zinc-blende SeZn (space group F-43m), Al–Al complex (Al_Zn–Al_Zn) | hybrid DFT (HSE06) (remark: shallow levels aren't counted) | stable charge state for all Fermi levels in the gap 2 e
bixbyite In2O3 (space group Ia-3), Si on In's site | hybrid DFT (HSE06) (remark: shallow levels aren't counted) | stable charge state for all Fermi levels in the gap 1 e
tungstenite (S₂W) (space group P6₃/mmc), Se-on-S substitution | hybrid DFT (HSE06) (remark: shallow levels aren't counted) | stable charge state for all Fermi levels in the gap 0 e
zinc-blende AsGa (space group F-43m), Te–Zn complex (Te_As–Zn_Ga) | hybrid DFT (HSE06) (remark: shallow levels aren't counted) | stable charge state for all Fermi levels in the gap 0 e
diamond cubic Si, In–F complex (In_Si–Fᵢ) | hybrid DFT (HSE06) (remark: shallow levels aren't counted) | stable charge state for all Fermi levels in the gap 0 e
wurtzite OZn, Si–Si complex (Si_Zn–Si_Zn) | hybrid DFT (HSE06) (remark: Si_Zn–Si_Zn(+4) may not be converged; shallow levels aren't counted) | stable charge state for all Fermi levels in the gap 4 e